Computed values

N incorporated on the O sublattice (N(O)) in Pr₅Si₂O₈(SeO₃)₃F [P1̄, #2] (site 2i at 0.36 0.67 0.09) was studied in r²SCAN with HSE06 band edges, where its unpaired electron number in the q = +1 state equals 0.00, its unpaired electron number in the q = 0 state equals 1 and its unpaired electron number in the q = -1 state equals 0.00.
TlPb5Sn2S4Se4 [P-1] (far pair) was studied in PET-OMat-S (machine-learned potential), where its energy change ΔE on forming the pair from isolated defects equals 0.306 eV.
Within HSE06, the Ag-Sc-In compound AgSc₂In [Pmmm, #47] is found to have a v_t (polycrystal) of 2.758 km/s and a Debye temperature from elastic constants of 328.7 K.
FeGaIrO6 [P-31c] was studied in r²SCAN+U, where its hole eff. mass (ab plane) equals 2.7 mₑ and its hole mass parallel to the c-axis equals 2.5 mₑ.